compound & space group & method & unit cell volume (Z = 4) [Å³] & volume per atom [Å³] \\
\hline
Nb3GaSi & Cmmm, #65 & DFT (r2SCAN) & 326.0 & 16.30 \\